r2SCAN+U and HSE06 gives AgCuCrF6 (#15) a static dielectric constant κ of 6. r2SCAN+U and HSE06 predicts that FeGaF6 (R-3) has a static dielectric constant κ of 7. r2SCAN and PBEsol+U predicts that In2AlCrS6 (#15) has a static dielectric constant κ of 17. PBEsol gives K2LiAlH6 (Fm-3m) (+1.6% biaxial strain in the (001) plane, other dimensions held) a static dielectric constant κ of 10. r2SCAN+U and HSE06 gives Ni2NbBO6 (#62) a static dielectric constant κ of 12. GAM predicts that SrB2C2 (#140) (remark: doubtful) has a static dielectric constant κ of 19. r²SCAN gives RbBe2P3O10 (C2/c) a static dielectric constant κ of 5. revPBE predicts that bixbyite indium oxide (#206) has a static dielectric constant κ of 12. PBEsol gives CaOF (C2/m) a static dielectric constant κ of 8. PBEsol predicts that InCdBiBr5Cl (#1) has a static dielectric constant κ of 15. r2SCAN+U and HSE06 gives orthorhombic LuFeO3 a static dielectric constant κ of 24. PBEsol gives calcium tungstate (#13) ((100) in-plane biaxial strain of -0.8%) a static dielectric constant κ of 15. In the lab, unstrained CaWO4 (I41/a) shows a static permittivity of 10 (ceramic, microwave frequency, sintered 1150 C).